Simulation summary

Formula & Symmetry & Functional & Band gap of the bands used, in HSE06 with spin-orbit coupling, negative for an overlap [eV] \\
\hline
rhombohedral TlTe & R3m, no. 160 & r2SCAN's bands fitted to HSE06's (with spin-orbit coupling) & -0.07 \\